With HSE06 + SOC, we obtain for electrons in the conduction band of orthorhombic HfPtSi in #62 a S (300 K, doping 1e+18 cm⁻³) of -11 uV/K, a S (300 K, doping 1e+19 cm⁻³) of -12 uV/K, a S (300 K, doping 1e+20 cm⁻³) of -28 uV/K and a S (300 K, doping 1e+21 cm⁻³) of -20 uV/K.

Calculations on Co on Ca's site in rock-salt CaO in Fm-3m with r2SCAN with HSE06 band edges yield a number of unpaired electrons in the +2 charge state of 3, a number of unpaired electrons in the +1 charge state of 4, a number of unpaired electrons in the 0 charge state of 3 and a number of unpaired electrons in the -1 charge state of 2.